Computed values

Crystal, Space group, Case, Functional, Remark, Result
Sc3Li2Zn, P4/mmm, -, MACE-MPA-0 (machine-learned potential), -, volume 20.2 Å³ per atom
K2NaCaCl5, Cmc21, -, r2SCAN+rVV10, -, calculated least direct gap 5.65 eV
Mg2Pd3Sb2, "R3m, no. 160", Sb-121 Mossbauer data, DFT-r2SCAN, -, mean isomer shift against InSb 1.03 mm/s
Mg5PbSSe5, "R3, no. 146", -, MVS, -, calculated smallest direct gap 2.925 eV
LiCuGa2Se4, I-4, -, DFT-r2SCAN, -, lowest optical phonon at the zone centre (negative if imaginary) 68.70 cm⁻¹; mean electronic relative permittivity 7.112; long-wavelength refractive index (mean over directions) 2.667
CaClInS, "R3m, no. 160", -, G0W0+BSE, -, binding energy of the lowest direct exciton 0.543 eV; energy of the lowest bright exciton 3.165 eV; refractive index at 589 nm with excitons 2.476
Ba4CaF10, "I4/m, no. 87", -, DFT-r2SCAN, -, mean electron mass 0.56 electron masses
C18H12Lu2O14, "P-1, no. 2", "V(C) defect, Wyckoff position 2i (0.13, 0.45, 0.08), chemical potentials set by the decomposition products", r2SCAN+rVV10 with HSE06 band edges, further charges may be stable, formation energy with Fermi level at valence band top (charge +1) 0.59 eV; formation energy with Fermi level at valence band top (charge 0) 1.05 eV; formation energy with Fermi level at valence band top (charge -1) 5.17 eV
Ag2O7P2, "C2/c, no. 15", 300 K, DFT-r2SCAN, -, lattice thermal conductivity 2.7 W/(m K); isotopically pure lattice thermal conductivity 2.7 W/(m K); lattice thermal conductivity in 100 nm grains 2.1 W/(m K); lattice thermal diffusivity 1.3 mm²/s; isochoric heat capacity 2.10 MJ/(m³ K); heat capacity weighted anharmonic linewidth percent of frequency 2.7
IrPtRh2, "P2/m, no. 10", -, DFT-r2SCAN, -, volume 14.2 Å³ per atom
Np2O7Rb2, "Imma, no. 74", -, DFT-r2SCAN, -, nearest neighbours (Np–O) 1.83 Å; nearest neighbours (Rb–O) 2.75 Å
HfN2Zn, "P3m1, no. 156", 300 K, DFT-r2SCAN, -, cubic forces at classical thermal displacements percent of harmonic 15; four phonon percent of heat carrying phonons scattering 9; tunnelling percent of conductivity 2
MnRh2Pt, P4/mmm, -, DFT-r2SCAN, -, wavelength (dip in reflectance) 480 nm; reflectance (dip in reflectance) 63 %
Ba2CaS4Sn, "P2/m, no. 10", holes, r2SCAN+SOC, -, Seebeck coefficient at 900 K (doping 1e+18 per cm³) 731 μV/K; Seebeck coefficient at 900 K (doping 1e+19 per cm³) 533 μV/K; Seebeck coefficient at 900 K (doping 1e+20 per cm³) 338 μV/K; Seebeck coefficient at 900 K (doping 1e+21 per cm³) 154 μV/K
Y2ScSe3, Immm, -, DFT-r2SCAN, -, daylight through a 10 nm film 75 %; width of hyperbolic range 0.00 eV; mean interband ε2 from 800 to 2500 nm 4.0
1L-MgPSe3/1L-SnSe2, -, -, HSE06 with r2SCAN's spin-orbit shift, -, calculated lower sheet's gap 1.452 eV; calculated upper sheet's gap 3.039 eV
CaCuF6Na, "P-31c, no. 163", -, DFT-r2SCAN, -, energy above hull 33 meV/atom; cohesive energy 4.19 eV/atom; density 3.31 g/cm³
Ge2O5Sr, "Cmce, no. 64", -, DFT-r2SCAN, -, rms displacement along one axis at 0 K (Sr) 0.043 Å; rms displacement along one axis at 0 K (Ge) 0.034 Å; rms displacement along one axis at 0 K (O) 0.055 Å
amorphous 77.3TiO2–18.4Nb2O5–4.3Ta2O5 (mol%), -, -, r2SCAN+rVV10, a learned potential made the glass, density 4.62 g/cm³
Ta12Re4CuS4, P-42m, -, DFT-r2SCAN, -, volume 16.7 Å³ per atom
4H-CSi, -, S(C)-Ge(Si) pair, DFT-HSE06, shallow levels aren't counted, highest stable charge 2 e; lowest stable charge 0 e
walstromite (BaCa2O9Si3), -, K(Ba) defect, r2SCAN with HSE06 band edges, further charges may be stable, transition level above valence band (0/-1) 1.67 eV; transition level below conduction band (0/-1) 4.84 eV
MnSb2Se4, "C2/m, no. 12", -, r2SCAN+rVV10, -, energy of formation -0.47 eV per atom
Cs2I5Na3, "C2/m, no. 12", -, r2SCAN+rVV10, -, field gradient Vzz (Cs) -1.71 ×10²¹ V/m²; field gradient's asymmetry (Cs) 0.06; quadrupole coupling size (Cs) 0.142 MHz; highest NQR line (Cs) 0.030 MHz